Calculated properties

According to r2SCAN, CaLaCuAg in F-43m, no. 216 has a dip position in the reflection spectrum of 620 nm and a dip reflectivity R_dip of 35 %.
At the r2SCAN level, Sr2CuAl2 in Immm, no. 71 shows a dip position in the reflection spectrum of 600 nm and a dip reflectivity R_dip of 53 %.
At the r2SCAN level, Sc3MnRh4 in P4/mmm, no. 123 shows a dip position in the reflection spectrum of 410 nm and a dip reflectivity R_dip of 34 %.
According to r2SCAN, AgNbSe2 in P6_3/mmc, no. 194 has a dip position in the reflection spectrum of 520 nm and a dip reflectivity R_dip of 28 %.
At the r2SCAN level, MgAgAl in Pnma, no. 62 shows a dip position in the reflection spectrum of 680 nm and a dip reflectivity R_dip of 57 %.
According to r2SCAN, V4Al3 in I4/mmm has a dip position in the reflection spectrum of 570 nm and a dip reflectivity R_dip of 49 %.
At the r2SCAN level, HfPd8 in I4/mmm, no. 139 shows a dip position in the reflection spectrum of 460 nm and a dip reflectivity R_dip of 51 %.
According to r2SCAN, Y2ZrRu3 in Cmmm, no. 65 has a dip position in the reflection spectrum of 450 nm and a dip reflectivity R_dip of 38 %.
At the r2SCAN level, Mg2HfIn3 in Cmmm shows a dip position in the reflection spectrum of 500 nm and a dip reflectivity R_dip of 59 %.
At the r2SCAN level, ScCuSi2 in Cmcm, no. 63 shows a dip position in the reflection spectrum of 630 nm and a dip reflectivity R_dip of 54 %.
According to r2SCAN, Ca2MgPt4Ge3 in P-4m2, no. 115 has a dip position in the reflection spectrum of 400 nm and a dip reflectivity R_dip of 34 %.
According to r2SCAN, ScInAl in P-6m2 has a dip position in the reflection spectrum of 420 nm and a dip reflectivity R_dip of 49 %.
At the r2SCAN level, Y2Ga3Sn in Pmm2 shows a dip position in the reflection spectrum of 390 nm and a dip reflectivity R_dip of 46 %.
According to r2SCAN+rVV10, Ba3Ge2Sb2 in Immm, no. 71 has a dip position in the reflection spectrum of 590 nm and a dip reflectivity R_dip of 32 %.
According to r2SCAN, ScZrPSe in R3m has a dip position in the reflection spectrum of 520 nm and a dip reflectivity R_dip of 32 %.
According to r2SCAN, SrZrPd6 in P4/mmm, no. 123 has a dip position in the reflection spectrum of 400 nm and a dip reflectivity R_dip of 46 %.